Simulation summary

LaAuS [Cmce, no. 64] was studied in r2SCAN+rVV10, where its magnetic moment per atom equals 0.00 Bohr magnetons per atom.